Formula, Space group, Theory, Electron DOS effective mass [m_0], Electron effective density of states (Nc) at room temperature [cm⁻³], Energy offset of the second conduction band from the first [eV], Effective hole mass [m_0], Hole DOS mass m_dh [m_0], Valence band effective density of states N_v at room temperature [cm⁻³]
B2Cl3O6Pr3, P6_3/m, r2SCAN, 8.1, 5.8e+20, 0.00, 2.7, 4.8, 2.6e+20